Simulation summary

RbAgSe (P63/mmc) by PBEsol -> elastic stiffness coefficient c44 13.70 GPa, Hill-averaged Poisson ratio 0.270, longitudinal acoustic velocity (polycrystalline average) 3.248 km/s, polycrystalline transverse sound velocity 1.824 km/s, θ_D^el 197.3 K
Ga4InAu (No. 12) by r2SCAN -> perceptual lightness L* 92, a* (CIELAB colour) 1, colour coordinate b* 0.00, chroma C* 1
Al5C3N (No. 194), interstitial Sb atom by r2SCAN, against HSE06's band edges -> donor depth below E_c 0.64 eV, deepest defect transition level, from the nearer of the VBM and CBM 1.10 eV
NaBC2O6 (No. 122) by HSE06 -> calculated direct band gap 6.87 eV, density 2.12 g cm⁻³, energy above the convex hull of competing phases 59 meV per atom
Sn4Se3Te, sheet by PBEsol -> average nearest-neighbor distance 2.736 Å, thickness between the outermost atoms 2.989 Å, lattice parameter along the a axis 4.293 Å, b-axis length 8.594 Å, mean first-shell distance ⟨R⟩ for the Sn site 2.912 Å
Ga4InCuSe8 (No. 111) by optB86b-vdW -> calculated E_g^dir 0.414 eV
Ca6AsP2N (P21/c) by r2SCAN shifted to the HSE06 gap -> principal refractive index at 589 nm (axis inclined 3° to c) 3.17, refractive index at 589 nm for light polarized almost perpendicular to the bc plane 3.26, n_b(589 nm) 3.41
AlAu (No. 194) by HSE06 (remark: doubtful: it includes the strain energy of another functional's geometry) -> ΔH_f -0.31 eV atom⁻¹ [expt.: AlAu (phase not stated): formation enthalpy = -18.5 kcal/mol (298 K)]